[vdW-DF2] Mn4GeC2As in #187: electronic density of states near the Fermi level (within about 0.2 eV) = 0.607 states/eV per atom, near-E_F spin polarization = -36.97 %, highest spin moment of any atom = 2.003 Bohr magnetons
[WC] Pt3Mo5 in #65: electronic density of states near the Fermi level (within about 0.2 eV) = 0.749 states/eV per atom